Within PBEsol+DMFT, Ta₄NiCo [I422, no. 97] (+1% strain applied along the [001] axis) is found to have a Sommerfeld parameter γ of 14.892 mJ/(mol K²).
Within r2SCAN+rVV10, Cu₂AuBr₄ [P4̄2m, no. 111] is found to have an energy above the hull (EAH) of 133 meV per atom, an E_coh per atom of 2.80 eV/atom, a density of states at the Fermi energy of 0.78 per eV per atom, a γ_band of 12.88 mJ/(mol K²), a mass per unit volume of 5.94 g/cm³ and an E_form (SOC) of -0.219 eV/atom.
Within PBEsol+DMFT, Ti4GeB2P [P-6m2] is found to have a Sommerfeld parameter γ of 9.432 mJ/(mol K²).
Within r2SCAN+rVV10, Ba₆S₅Cl [C2/m, no. 12] is found to have an energy above the hull (EAH) of 0.0 meV per atom, an E_coh per atom of 4.94 eV/atom, a density of states at the Fermi energy of 0.23 per eV per atom, a γ_band of 6.6 mJ/(mol K²) and a mass per unit volume of 4.37 g/cm³.
Within PBEsol+DMFT, monoclinic VTe2 [C2/m] is found to have a Sommerfeld parameter γ of 13.203 mJ/(mol K²).
Within r²SCAN, YAuZnGa₂ [I4̄m2, no. 119] is found to have an energy above the hull (EAH) of 5 meV per atom, an E_coh per atom of 3.54 eV/atom, a density of states at the Fermi energy of 0.33 per eV per atom, a γ_band of 3.85 mJ/(mol K²), a mass per unit volume of 8.73 g/cm³ and an E_form (SOC) of -0.615 eV/atom.
Within PBEsol+DMFT, alpha-Sr₂VO₄ (biaxially strained by +1% in the (001) plane) is found to have a Sommerfeld parameter γ of 37.443 mJ/(mol K²).
Ti2MoIr [P4/mmm] was studied in r²SCAN, where its energy above the hull (EAH) equals 15 meV per atom, its E_coh per atom equals 6.20 eV/atom, its density of states at the Fermi energy equals 0.63 per eV per atom, its γ_band equals 5.96 mJ/(mol K²), its mass per unit volume equals 10.57 g/cm³ and its E_form (SOC) equals -0.666 eV/atom.